Simulation summary

tetragonal CsCd4As2I3 [P-4m2], carriers: electrons | a calculation of masses (PBEsol's bands fitted to HSE06's, without spin-orbit coupling) | least vertical distance from the electrons' band to the next, near its edge, in HSE06: 0.98 eV
zinc-blende ZnS | r2SCAN | density-of-states mass of the electrons: 0.196 mₑ | electron mass in the lightest direction: 0.202 mₑ | electron mass in the heaviest direction: 0.202 mₑ | electrons' distance to the next band at their edge: 4.27 eV | density-of-states mass of the holes: 2.269 mₑ | hole mass in the lightest direction: 0.775 mₑ [measured: electron mass 0.34 m_e (zincblende, average mass at zone centre), hole mass 0.59 m_e (zincblende, 300 K)]
KNiCoF6 [P4/nmm] | r²SCAN+U | formation energy: -2.41 eV/atom
half-Heusler HfPtGe | WC | hole mass (harmonic mean over directions): 0.327 m_e
hexagonal Na5MgSiAs [P-6m2] | PBE | magnetic moment: 0.00 μB/atom
monoclinic In2Sb2Se3Te3 [Cm], two-dimensional crystal, N = 2 layers | HSE06@PBE | surface ionization energy: 5.50 eV
rhombohedral AgAl6 [R-3] | PET-MAD-S 1.6 (machine-learned potential) | volume: 16.0 Å³/atom
CaY2ZrO6 [R3] | the RPA on formation and cohesion (on PBEsol's orbitals) | cohesive energy by the RPA: 6.66 eV per atom
tetragonal BaIn4 [I4/mmm] | PBEsol | density: 6.766 g/cm³ | mean distance to the nearest neighbour: 3.048 Å | lattice constant a: 4.955 Å | lattice constant c: 11.93 Å | mean distance from the In site to its first shell of neighbours: 2.925 Å
monoclinic HfSnS2Se2 [Pm], two-dimensional crystal, 1 ML | PBE+D3(BJ) | cleavage energy: 0.35 J/m2
orthorhombic Sr3SiI2 [Immm] | r²SCAN+rVV10 | volume: 37.3 Å³/atom
phoenicochroite (Pb2CrO5) | r2SCAN | density: 6.98 g/cm³ | energy above competing phases: -30 meV/atom | cohesive energy: 4.59 eV/atom [measured: density 7.073 g/cm³ (phoenicochroite, from unit cell, X-ray)]
hexagonal LaCl3 [P63/m], -2.4% biaxial strain in the (0001) plane, other dimensions held | PBE | static dielectric constant: 9.5 [measured: unstrained LaCl3 (hexagonal, P63/m): static permittivity 8.45 (single crystal, in the basal plane, 293 K, IR reststrahlen reflection fit)]
ZnO [F-43m], +2.4% biaxial strain in the (001) plane | Tersoff (force field) | lowest optical phonon at the zone centre (negative if imaginary): 535.4 cm⁻¹
CaHfF6 [Fm-3m], temperature: 300 | Boltzmann equation in r²SCAN | mean width of the phonons, as a share of their frequency, at 300 K by the Boltzmann equation in r2SCAN: 25.0 %
trigonal NiMnS2 [P3m1] | HSE06 | computed least direct gap: 2.53 eV